wurtzite CGe, under biaxial strain of -2.25% in the (0001) plane / GGA-PBEsol / strain perpendicular to the (0001) plane 0.498 %